[r2SCAN meta-GGA] MgPtGa6 (No. 12): energy above hull = 119 meV/atom, cohesive energy = 3.25 eV/atom, states at Fermi level = 0.32 per eV per atom, unenhanced Sommerfeld coefficient = 6.00 mJ/(mol K²), density = 7.19 g/cm³, formation energy with spin-orbit coupling = -0.193 eV/atom
[r2SCAN meta-GGA] Bi2TeO6 (P21/c): isochoric heat capacity (50 K) = 44.1 J/(mol K), isochoric heat capacity (100 K) = 81.9 J/(mol K), isochoric heat capacity (200 K) = 139.5 J/(mol K), isochoric heat capacity (298 K) = 173.7 J/(mol K), isochoric heat capacity (600 K) = 208.8 J/(mol K), isochoric heat capacity (1000 K) = 218.7 J/(mol K)
[PBEsol+DMFT] CaNi3Al2 (No. 191): electronic heat capacity coefficient γ = 6.294 mJ/(mol K²)
[r²SCAN+DMFT at 600 K with a fixed double counting] NbFe12Co3Be32 (No. 119), double counting: fixed, bands: r2scan, kelvin: 600: magnetic ions' share of the states at the poorer edge of the gap by DMFT, taken as 0 if there is no gap or a wide band sets it = 0.00 %, electronic heat capacity coefficient by DMFT = 211 mJ/(mol K²)